Simulation summary

HfTe3O8 (Ia-3) was studied in DFT (r2SCAN), where its electrons per atom (filled shells, O 2p) equals 5.0 and its band centre from the valence band top (filled shells, O 2p) equals -2.32 eV. La2NiCuCd4 (Amm2) was studied in DFT (r2SCAN), where its electrons per atom (filled shells, La 5d) equals 2.8, its band centre from the Fermi level (filled shells, La 5d) equals -2.14 eV, its electrons per atom (filled shells, La 4f) equals 0.2, its band centre from the Fermi level (filled shells, La 4f) equals -1.42 eV, its electrons per atom (filled shells, Ni 3d) equals 9.0 and its band centre from the Fermi level (filled shells, Ni 3d) equals -1.63 eV. Within DFT (r2SCAN), La3Cu2Ge3 (Cmcm) is found to have an electrons per atom (filled shells, La 5d) of 2.1, a band centre from the Fermi level (filled shells, La 5d) of -2.28 eV, an electrons per atom (filled shells, La 4f) of 0.2, a band centre from the Fermi level (filled shells, La 4f) of -1.78 eV, an electrons per atom (filled shells, Cu 3d) of 9.7 and a band centre from the Fermi level (filled shells, Cu 3d) of -3.47 eV. CeCoH₆ (R3̄m) was studied in DFT (r2SCAN), where its electrons per atom (filled shells, H 1s) equals 1.1 and its band centre from the valence band top (filled shells, H 1s) equals -4.51 eV. K₂Hg(BrO₃)₂(NO₃)₂ (Pnnm) was studied in DFT (r2SCAN), where its electrons per atom (filled shells, K 3p) equals 6.0, its band centre from the valence band top (filled shells, K 3p) equals -11.11 eV, its electrons per atom (filled shells, Hg 5d) equals 9.9, its band centre from the valence band top (filled shells, Hg 5d) equals -4.66 eV, its electrons per atom (filled shells, N 2p) equals 1.8 and its band centre from the valence band top (filled shells, N 2p) equals -7.81 eV. Within DFT (r2SCAN), Pd₂PtAu (R3̄m) is found to have an electrons per atom (filled shells, Pd 4d) of 9.3, a band centre from the Fermi level (filled shells, Pd 4d) of -2.39 eV, an electrons per atom (filled shells, Pt 5d) of 8.9, a band centre from the Fermi level (filled shells, Pt 5d) of -3.10 eV, an electrons per atom (filled shells, Au 5d) of 9.7 and a band centre from the Fermi level (filled shells, Au 5d) of -4.17 eV. Au3Zn2Sn2 (C2/m) was studied in DFT (r2SCAN), where its electrons per atom (filled shells, Au 5d) equals 9.7, its band centre from the Fermi level (filled shells, Au 5d) equals -5.09 eV, its electrons per atom (filled shells, Zn 3d) equals 10, its band centre from the Fermi level (filled shells, Zn 3d) equals -7.80 eV, its electrons per atom (filled shells, Sn 5s) equals 1.8 and its band centre from the Fermi level (filled shells, Sn 5s) equals -6.82 eV. Y₃Sc₅S₈ (R3̄m) was studied in DFT (r2SCAN), where its electrons per atom (filled shells, Y 4d) equals 2.2, its electrons per atom (filled shells, Sc 3d) equals 2.0, its band centre from the Fermi level (filled shells, Sc 3d) equals -3.46 eV, its electrons per atom (filled shells, S 3p) equals 4.7 and its band centre from the Fermi level (filled shells, S 3p) equals -5.62 eV. Within r²SCAN+U, NiVO4 (Imma) is found to have an electrons per atom (filled shells, Ni 3d) of 8.0, a band centre from the valence band top (filled shells, Ni 3d) of -3.70 eV, an electrons per atom (filled shells, V 3d) of 2.9, a band centre from the valence band top (filled shells, V 3d) of -4.02 eV, an electrons per atom (filled shells, O 2p) of 4.8 and a band centre from the valence band top (filled shells, O 2p) of -3.28 eV. Ba₆Se₅ (C2/m) was studied in r²SCAN+rVV10, where its electrons per atom (filled shells, Ba 5p) equals 6.0, its band centre from the Fermi level (filled shells, Ba 5p) equals -14.68 eV, its electrons per atom (filled shells, Se 4p) equals 5.4 and its band centre from the Fermi level (filled shells, Se 4p) equals -3.62 eV. Within DFT (r2SCAN), NdSm4N5 (I4) is found to have an electrons per atom (filled shells, Nd 5d) of 1.5, a band centre from the valence band top (filled shells, Nd 5d) of -1.82 eV, an electrons per atom (filled shells, Sm 5d) of 1.5, a band centre from the valence band top (filled shells, Sm 5d) of -1.79 eV, an electrons per atom (filled shells, N 2p) of 4.1 and a band centre from the valence band top (filled shells, N 2p) of -1.59 eV. Sr2ZrWO6 (P-1) was studied in r²SCAN+U, where its electrons per atom (filled shells, Zr 4d) equals 1.9, its band centre from the valence band top (filled shells, Zr 4d) equals -5.13 eV, its electrons per atom (filled shells, W 5d) equals 3.6, its band centre from the valence band top (filled shells, W 5d) equals -4.16 eV, its electrons per atom (filled shells, O 2p) equals 5.1 and its band centre from the valence band top (filled shells, O 2p) equals -4.25 eV. Within DFT (r2SCAN), CsLa(NH₂)₄ (Cc) is found to have an electrons per atom (filled shells, N 2p) of 4.3, a band centre from the valence band top (filled shells, N 2p) of -2.53 eV, an electrons per atom (filled shells, H 1s) of 0.4 and a band centre from the valence band top (filled shells, H 1s) of -5.53 eV. Within DFT (r2SCAN), Ti₂Mn₄Zn₃C₃ (C2/c) is found to have an electrons per atom (filled shells, C 2p) of 3.5 and a band centre from the Fermi level (filled shells, C 2p) of -4.35 eV. Sc₈InS₄ (I4/m) was studied in DFT (r2SCAN), where its electrons per atom (filled shells, S 3p) equals 4.7 and its band centre from the Fermi level (filled shells, S 3p) equals -5.38 eV. Rh₂PdGa₂ (P4/mbm) was studied in DFT (r2SCAN), where its electrons per atom (filled shells, Rh 4d) equals 8.4, its band centre from the Fermi level (filled shells, Rh 4d) equals -2.42 eV, its electrons per atom (filled shells, Pd 4d) equals 9.3, its band centre from the Fermi level (filled shells, Pd 4d) equals -2.45 eV, its electrons per atom (filled shells, Ga 4s) equals 1.0 and its band centre from the Fermi level (filled shells, Ga 4s) equals -7.35 eV. TiTa₄Mo (C2/m) was studied in DFT (r2SCAN), where its electrons per atom (filled shells, Ti 3d) equals 2.8, its band centre from the Fermi level (filled shells, Ti 3d) equals -1.23 eV, its electrons per atom (filled shells, Ta 5d) equals 4.0, its band centre from the Fermi level (filled shells, Ta 5d) equals -1.85 eV, its electrons per atom (filled shells, Mo 4d) equals 5.4 and its band centre from the Fermi level (filled shells, Mo 4d) equals -2.04 eV. VH2P3O10 (P21/c) was studied in r²SCAN+U, where its electrons per atom (filled shells, O 2p) equals 4.9 and its band centre from the valence band top (filled shells, O 2p) equals -4.81 eV. ScHf₂NbCo₈ (R3m) was studied in DFT (r2SCAN), where its electrons per atom (filled shells, Sc 3d) equals 2.0, its band centre from the Fermi level (filled shells, Sc 3d) equals -2.34 eV, its electrons per atom (filled shells, Hf 5d) equals 3.2, its band centre from the Fermi level (filled shells, Hf 5d) equals -2.76 eV, its electrons per atom (filled shells, Nb 4d) equals 4.4 and its band centre from the Fermi level (filled shells, Nb 4d) equals -2.62 eV. MnTa3Te8 (R3m) was studied in r²SCAN+rVV10, where its electrons per atom (filled shells, Te 5p) equals 4.3 and its band centre from the Fermi level (filled shells, Te 5p) equals -2.93 eV. CaYRh₂In₄ (Amm2) was studied in DFT (r2SCAN), where its electrons per atom (filled shells, Y 4d) equals 2.0, its band centre from the Fermi level (filled shells, Y 4d) equals -2.43 eV, its electrons per atom (filled shells, Rh 4d) equals 8.6, its band centre from the Fermi level (filled shells, Rh 4d) equals -2.17 eV, its electrons per atom (filled shells, In 5s) equals 1.1 and its band centre from the Fermi level (filled shells, In 5s) equals -5.97 eV. Within DFT (r2SCAN), La₂Rh₄Sn₃Ge (P4̄m2) is found to have an electrons per atom (filled shells, Ge 4p) of 2.7 and a band centre from the Fermi level (filled shells, Ge 4p) of -3.06 eV. AlGe (Cm) was studied in DFT (r2SCAN), where its electrons per atom (filled shells, Al 3p) equals 1.8, its band centre from the Fermi level (filled shells, Al 3p) equals -4.65 eV, its electrons per atom (filled shells, Ge 4s) equals 1.3, its band centre from the Fermi level (filled shells, Ge 4s) equals -8.63 eV, its electrons per atom (filled shells, Ge 4p) equals 2.9 and its band centre from the Fermi level (filled shells, Ge 4p) equals -3.19 eV. MnRhIr3 (Cm) was studied in DFT (r2SCAN), where its electrons per atom (filled shells, Mn 3d) equals 5.5, its band centre from the Fermi level (filled shells, Mn 3d) equals -3.03 eV, its electrons per atom (filled shells, Rh 4d) equals 8.2, its band centre from the Fermi level (filled shells, Rh 4d) equals -3.27 eV, its electrons per atom (filled shells, Ir 5d) equals 7.9 and its band centre from the Fermi level (filled shells, Ir 5d) equals -3.65 eV.